Simulation summary

Formula & Space group & Method & Result \\
\hline
tetragonal Sc₅Zr₄ & I4/mmm & r²SCAN & volume of the unit cell 431.5 Å³; number of formula units Z 2 \\
orthorhombic BaNb₂O₆ & Pbam & r²SCAN & volume of the unit cell (18 atoms) 250.2 Å³ \\
cubic InBi & Fm-3m & HSEsol & unit cell volume 235.2 Å³; number of atoms in the cell 8 \\
monoclinic Ca₂Sc₃Se₆ & C2/m & HSE06 & cell volume 535.2 Å³; number of atoms in the cell 22 \\
orthorhombic Li₂GeSe₃ & Imm2 & PBEsol & cell volume 277.7 Å³; number of formula units Z 2 \\
B1 PbSe & - & LDA & unit cell volume (8 atoms) 219.8 Å³ \\
zinc blende BP & F-43m & r²SCAN & unit-cell volume 93.08 Å³; number of formula units Z 4 \\
Ca2FeGaO6 & P21/c & r2SCAN+U & cell volume V (Z = 2) 211.4 Å³ \\
rhombohedral Ta₂W₃Mo₂ & R-3m & HSE12s & cell volume (hexagonal axes, Z = 3) 339.0 Å³ \\
NdZnBi2 & P4/nmm & r2SCAN+rVV10 & volume of the unit cell (Z = 2) 214.7 Å³; volume per atom 26.84 Å³ \\
hexagonal diamond Si & P6₃/mmc & LDA & cell volume (4 atoms) 79.37 Å³; volume per atom 19.84 Å³ \\
rhombohedral K₂RuW₃O₁₂ & R-3m & r²SCAN & unit-cell volume (hexagonal axes, Z = 3) 808.4 Å³ \\
trigonal Ta₂NbTiN₄ & P3m1 & PET-OMat-S (machine-learned potential) & unit cell volume (16 atoms) 168.3 Å³ \\
tetragonal GePdNi₂Si₂ & P4mm & SCAN & cell volume (Z = 1) 79.29 Å³ \\
GaAsO4 & C2/m & PBEsol & cell volume (Z = 4) 266.2 Å³ \\
Ti4CuAl3 & P4/mmm & MACE-MPA-0 (machine-learned potential) & cell volume V 125.7 Å³; number of atoms in the cell 8 \\
trigonal Ga₆P₄AsSb & P3m1 & PBEsol & unit cell volume (Z = 1) 261.8 Å³ \\
monoclinic Si₃GeO₈ & C2 & PBEsol & conventional cell volume 354.6 Å³; number of formula units Z 2; volume per atom 14.78 Å³ \\
tetragonal Ag₂GaAlSe₄ & I-4 & r2SCAN+rVV10 & cell volume V 389.9 Å³; number of formula units Z 2 \\
AgNiSn2 & P-3m1 & PBEsol & unit cell volume 77.27 Å³; number of atoms in the cell 4 \\
vulcanite CuTe & Pmmn & rev-vdW-DF2 & cell volume V 90.76 Å³; number of atoms in the cell 4 \\
monoclinic Cu₂Al₂SeSTe₂ & C2 & vdW-DF2 & volume of the unit cell 419.4 Å³; number of formula units Z 2; volume per atom 26.21 Å³ \\
AuC2N3 & Cmcm & HSE06+D3 & cell volume (Z = 4) 366.0 Å³ \\
tetragonal Ba₂Mo₂NO₅ & P4/mmm & HSE06 & unit cell volume (Z = 1) 129.4 Å³; volume per atom 12.94 Å³ \\